Simulation summary

Within a learned potential, amorphous Mg61Si39 oxide is found to have a mass per unit volume of 2.744 g/cc, a number density (ρN) of 82.263 atoms/nm³ and an average cation coordination number of 4.519.

CrAu8Ag2 [P-1] was studied in HSE06 (remark: not the ground state), where its net spin moment equals 0.40 μB/atom.

monoclinic NaBaSbSe3 [P21/c] was studied in r2SCAN+rVV10 shifted to the HSE06 gap, where its RI at 589 nm (3° from the c axis) equals 2.63, its refractive index along the b axis at 589 nm equals 2.83 and its index of refraction at 589 nm approximately perpendicular to the bc-plane equals 3.03.

Within r2SCAN, rock salt calcium sulfide is found to have a G of 43.3 GPa and a tensile modulus of 105 GPa.

Within r2SCAN+rVV10, tetragonal RbTl2ZnCl5 [I4/mcm] is found to have an EFG tensor eigenvalue Vzz for Zn of -1.12 ×10²¹ V/m², an EFG asymmetry parameter η at the Zn site of 0.00, a magnitude of CQ(Zn) of 3.31 MHz and a highest ν_NQR(Zn) of 0.993 MHz.

tetragonal BaMn2AmO5 [P4/mmm] was studied in r2SCAN+U, where its calculated electronic band gap Eg with SOC included equals 0.00 eV.

Within r2SCAN, CaLaCuAg [F-43m] is found to have a 450 nm reflectance of 40 %, a 550 nm reflectance of 49 %, a 633 nm reflectance of 36 % and a 650 nm reflectance of 40 %.

La6Ge3S14 [P3] was studied in r2SCAN, where its energy above the ground-state hull equals 4 meV per atom, its energy of cohesion equals 5.14 eV atom⁻¹ and its theoretical density equals 4.51 g/cc. Measurements on La6Ge3S14 (Dy6Ge2.5S14 type, P63) find a density of 4.6 g/cm³ (X-ray density).

Within r2SCAN, orthorhombic IrIn4S [Imma] is found to have a 450 nm reflectance of 41 %, a 550 nm reflectance of 45 %, a 633 nm reflectance of 41 % and a 650 nm reflectance of 41 %.

Within PBEsol, Hf4C2GeZn [P-6m2] is found to have a ΔHf of -0.75 eV atom⁻¹.

rhombohedral La2Ga2Se [R-3m] was studied in r2SCAN+rVV10, where its volume-specific absorption cross-section σ_abs/V of a small sphere in H₂O (400–700 nm) equals 17 μm²/μm³ and its volume-specific absorption cross-section σ_abs/V of a small sphere in H₂O (700–1350 nm) equals 6.0 μm²/μm³.

K12O3SI4 [Im-3m] was studied in r2SCAN+rVV10, where its calculated electronic band gap Eg with SOC included equals 1.55 eV.

Within r2SCAN+rVV10 with HSE06 band edges, a substitutional As atom in rhombohedral tellurium [R-3] (remark: further charges may be stable) is found to have a (+/−) defect level above the top of the valence band of 0.01 eV and a (+/−) defect level below the bottom of the conduction band of 0.89 eV.

Ba2HfIrO6 [Fm-3m] was studied in r2SCAN, where its G equals 91.1 GPa, its tensile modulus equals 234 GPa, its negative ratio of transverse to axial strain equals 0.29, its theoretical density equals 9.00 g/cc, its bulk modulus B equals 183 GPa and its universal anisotropy index A^U equals 0.11.

Within r2SCAN, calcite-type aluminum orthoborate [R-3c] (at 300 K) is found to have an intragrain lattice thermal conductivity along a for a grain size of 100 nm of 30 W/(m·K), a lattice contribution to the thermal conductivity along b within one grain of size 100 nm of 30 W/(m·K) and a c-axis κph within one 100 nm crystallite of 27 W/(m·K).

Within r2SCAN+rVV10, monoclinic C14H10Br2CuN4 [P21/c] is found to have a ⟨q_Bader⟩(Cu) of 0.97 e, a ⟨q_Bader⟩(C) of 0.14 e, a ⟨q_Bader⟩(N) of -0.70 e, a ⟨q_Bader⟩(H) of 0.10 e and a ⟨q_Bader⟩(Br) of -0.57 e.

Within r2SCAN+rVV10, PbNpBr6 [C2/m] is found to have a CBM effective mass of 1.80 m_e.

orthorhombic ordered Sr0.5Ca0.5Zn [Amm2] was studied in r2SCAN, where its NN Zn–Zn separation equals 2.59 Å, its shortest Ca–Zn bond length equals 3.13 Å and its shortest Sr–Zn bond length equals 3.28 Å.

Within HSE06, an O self-interstitial in rhombohedral samarium oxyfluoride (remark: further charges may be stable; 4f levels left out) is found to have a (2+/0) defect level above the top of the valence band of 1.00 eV and a (2+/0) defect level below the bottom of the conduction band of 5.24 eV.

Within HSE06, orthorhombic Cs2RbGaBr4 [Imma] is found to have a calculated min. direct gap of 4.16 eV and a calculated electronic band gap Eg with SOC included of 4.14 eV.

columbite-type magnesium metavanadate [Pbcn] was studied in r2SCAN, where its percent a-axis strain at 1% volumetric strain equals 0.30, its percent change in lattice parameter b per 1% change in volume equals 0.43 and its linear strain along c (%) per 1% increase in volume equals 0.27.

Within r2SCAN+U, tetragonal Na2NpGeO6 [P42/m] is found to have a magnitude of the spin contribution to the neptunium magnetic moment in the presence of SOC of 0.77 μ_B and a total spin moment M_spin with spin–orbit coupling (SOC) of 0.93 μB per formula unit.

Within r2SCAN + SOC, Ba8Sb5I [I-4] is found to have a magnitude of the valence-band spin splitting of 24 meV and a CB spin splitting of 0.00 meV.

Within r2SCAN, monoclinic Hf2IrPd [C2/m] is found to have a ħω_p (intraband, unscreened) of 3.58 eV, a minimum unscreened ħω_p over polarizations of 3.24 eV, a lowest plasmon energy of 13.25 eV, a solar-weighted absorptance of an optically thick sample of 45 %, a VLT (10 nm film) of 26 % and a width of the hyperbolic region of 0.00 eV.